Task: estimate the DFT-LDA result for Mg4Au3In (space group P4/mmm).
Answer: density of states within about 0.2 eV of the Fermi level 0.306 states/eV per atom

Task: estimate the v2-sregTM result for CaFePN (100) (space group P4/nmm) (slab thickness = 7.3 Å).
Answer: density of states within about 0.2 eV of the Fermi level 0.289 states/eV per atom, spin polarisation near the Fermi level 22.19 % and largest spin moment on one atom 1.463 μB

Task: estimate the DFT-LDA result for TiPt6Pd (space group P4/mmm) (-2% biaxial strain in the (001) plane).
Answer: density of states within about 0.2 eV of the Fermi level 0.909 states/eV per atom

Q: What does rev-vdW-DF2 give for Ti4MoIr3 (space group I4/mmm) (using the Hf4MoIr3 cell parameters)?
A: The density of states within about 0.2 eV of the Fermi level is 0.642 states/eV per atom.

Q: What does r2SCAN-L give for MoCu5 (space group Cmmm) (using the MoNi5 cell parameters)?
A: The density of states within about 0.2 eV of the Fermi level is 0.920 states/eV per atom.

Q: What does DFT (PBEsol) give for NpCo2 (space group Fd-3m) (+2.25% biaxial strain in (001), no Poisson relaxation)?
A: The density of states within about 0.2 eV of the Fermi level is 2.577 states/eV per atom, the largest spin moment on one atom is 0.000 μB, the energy relative to the unstrained cell is 41.91 meV/atom and the mean in-plane stress, positive in tension is 14.27 GPa.
In experiments on unstrained NpCo2 (cubic Laves phase (MgCu2 type), Fd-3m), the ordered moment is 0.5 μB (for Np, neutron diffraction or Mössbauer).

Q: What does DFT (r2SCAN) give for Heusler Co2MnGa (space group Fm-3m)?
A: The density of states within about 0.2 eV of the Fermi level is 0.682 states/eV per atom, the mean Fermi velocity is 2.324 10⁵ m/s, the spin polarisation near the Fermi level is 13.52 % and the largest spin moment on one atom is 3.007 μB.
In experiments on it, the ordered moment is 3 μB (L21, for Mn).

Q: What does hybrid DFT (HSE06) give for the (11-20) surface of PtAg2Cu4 (space group R3m) (6.8 Å film)?
A: The density of states within about 0.2 eV of the Fermi level is 0.304 states/eV per atom.

Task: estimate the DFT (r2SCAN) result for Mn7Ir (space group I4/mmm) (remark: doubtful).
Answer: density of states within about 0.2 eV of the Fermi level 0.669 states/eV per atom, spin polarisation near the Fermi level -8.30 % and largest spin moment on one atom 3.902 μB

Q: What does DFT (r2SCAN) give for TiTa2NbC4 (110) (space group P4/mmm) (slab thickness = 6.6 Å) (remark: doubtful)?
A: The density of states within about 0.2 eV of the Fermi level is 0.257 states/eV per atom.

Task: estimate the DFT (PBEsol) result for RuFeP2 (space group P2_1/m).
Answer: density of states within about 0.2 eV of the Fermi level 0.446 states/eV per atom, spin polarisation near the Fermi level -31.58 % and largest spin moment on one atom 0.307 μB

Task: estimate the r2SCAN-L result for TaSe2 (space group Fmm2) (-2% biaxial strain in the (010) plane).
Answer: density of states within about 0.2 eV of the Fermi level 0.799 states/eV per atom and mean Fermi velocity 2.603 10⁵ m/s

Q: What does DFT-LDA give for Sr2Ni2Al (space group Immm)?
A: The density of states within about 0.2 eV of the Fermi level is 0.543 states/eV per atom.

Q: What does r2SCAN+SOC give for HfTaW2Si2 (space group Fmm2)?
A: The density of states within about 0.2 eV of the Fermi level is 0.661 states/eV per atom.

Q: What does DFT (PBEsol) give for Ti4WCu3 (space group P4/mmm) (using the Ti4WZn3 cell parameters)?
A: The density of states within about 0.2 eV of the Fermi level is 1.018 states/eV per atom, the spin polarisation near the Fermi level is 0.29 % and the largest spin moment on one atom is 0.631 μB.

Task: estimate the r2SCAN+D3(BJ) result for NbSn (001) (space group Cmcm) (slab thickness = 11.1 Å).
Answer: density of states within about 0.2 eV of the Fermi level 0.510 states/eV per atom

Task: estimate the hybrid DFT (HSE06) result for TaCo2Ni (space group I-4m2).
Answer: density of states within about 0.2 eV of the Fermi level 0.328 states/eV per atom, spin polarisation near the Fermi level -15.72 % and largest spin moment on one atom 2.002 μB

Q: What does PBEsol+SOC give for TaRh2 (space group Cmcm)?
A: The density of states within about 0.2 eV of the Fermi level is 0.813 states/eV per atom.

Task: estimate the DFT (r2SCAN) result for ZrPd2Sb (space group P6_3/mmc) (using the ZrNi2Sb cell parameters).
Answer: density of states within about 0.2 eV of the Fermi level 0.493 states/eV per atom, shear modulus (Hill average) 77.94 GPa, Young's modulus (Hill average) 215.9 GPa, elastic constant C11 452.9 GPa, elastic constant C12 329.7 GPa and elastic constant C13 230.6 GPa

Q: What does DFT (r2SCAN) give for In3SnBi (space group P2_1/m) (remark: doubtful)?
A: The density of states within about 0.2 eV of the Fermi level is 0.287 states/eV per atom.

Q: What does hybrid DFT (HSE06) give for NiMgZn5 (space group P4/mmm)?
A: The density of states within about 0.2 eV of the Fermi level is 0.263 states/eV per atom.

Q: What does DFT (r2SCAN) give for Ba2AgGa (space group R3m)?
A: The density of states within about 0.2 eV of the Fermi level is 0.685 states/eV per atom.

Task: estimate the DFT (r2SCAN) result for LaZnSi2 (space group P2_1/m).
Answer: density of states within about 0.2 eV of the Fermi level 0.327 states/eV per atom

Q: What does HSE06+D3(BJ) give for MoSe2 (space group P21/m) (-2.4% biaxial strain in the (001) plane)?
A: The density of states within about 0.2 eV of the Fermi level is 0.092 states/eV per atom.

Task: estimate the DFT (r2SCAN) result for Zr3Al2 (100) (space group P4_2/mnm) (slab thickness = 7.6 Å).
Answer: density of states within about 0.2 eV of the Fermi level 1.176 states/eV per atom

Task: estimate the DFT (r2SCAN) result for ZrTa3C4 (space group Pm-3m).
Answer: density of states within about 0.2 eV of the Fermi level 0.277 states/eV per atom

Task: estimate the M06-SX result for ZrNbSi2P2 (space group P4mm).
Answer: density of states within about 0.2 eV of the Fermi level 0.154 states/eV per atom

Task: estimate the DFT (r2SCAN) result for Cr2Sn (space group I4/mmm).
Answer: density of states within about 0.2 eV of the Fermi level 0.792 states/eV per atom, mean Fermi velocity 3.439 10⁵ m/s, shear modulus (Hill average) 93.05 GPa, Young's modulus (Hill average) 239.8 GPa, elastic constant C11 319.9 GPa and elastic constant C12 105.1 GPa

Task: estimate the DFT (PBEsol) result for Mn2PAs (010) (space group Pmn2_1) (slab thickness = 10.6 Å).
Answer: density of states within about 0.2 eV of the Fermi level 0.661 states/eV per atom, spin polarisation near the Fermi level -13.94 % and largest spin moment on one atom 2.437 μB

Q: What does SOGGA give for Ir2RhCo3 (space group P3m1)?
A: The density of states within about 0.2 eV of the Fermi level is 1.184 states/eV per atom, the spin polarisation near the Fermi level is -28.12 % and the largest spin moment on one atom is 1.738 μB.

Task: estimate the rev-vdW-DF2 result for VPtTe4 (space group P2/m).
Answer: density of states within about 0.2 eV of the Fermi level 0.612 states/eV per atom, spin polarisation near the Fermi level 48.38 % and largest spin moment on one atom 1.578 μB

Q: What does hybrid DFT (HSE06) give for TiCu2Al (space group Fm-3m)?
A: The density of states within about 0.2 eV of the Fermi level is 0.319 states/eV per atom and the mean Fermi velocity is 6.748 10⁵ m/s.